At the HSE06 hybrid DFT level, Al2Ga2Sb2O9 (Pbam) (temperature: 300) shows a maximum directional lattice thermal conductivity κ_lat at room temperature (BTE with HSE06 force constants) of 6.37 W/m·K, a HSE06-BTE average κ_lat at room temperature with no isotope scattering of 4.93 W/m·K, a 4ph share of the total scattering rate of heat-carrying phonons at room temperature (HSE06 phonon BTE) of 19.5 %, a Λ at κ_cum/κ_L = 0.5 (HSE06 phonon BTE, 300 K) of 46.2 nm, an aa component of the lattice thermal conductivity tensor at room temperature (phonon Boltzmann equation, DFT-HSE06) of 3.80 W/m·K and a κ_L along b at room temperature (BTE, HSE06) of 4.44 W/m·K. According to HSE06 hybrid DFT, GaSr3P3 (Cmce) (temperature: 300) has a maximum directional lattice thermal conductivity κ_lat at room temperature (BTE with HSE06 force constants) of 2.49 W/m·K, a HSE06-BTE average κ_lat at room temperature with no isotope scattering of 2.24 W/m·K, a 4ph share of the total scattering rate of heat-carrying phonons at room temperature (HSE06 phonon BTE) of 5.9 %, a Λ at κ_cum/κ_L = 0.5 (HSE06 phonon BTE, 300 K) of 50.8 nm, an aa component of the lattice thermal conductivity tensor at room temperature (phonon Boltzmann equation, DFT-HSE06) of 1.99 W/m·K and a κ_L along b at room temperature (BTE, HSE06) of 2.22 W/m·K.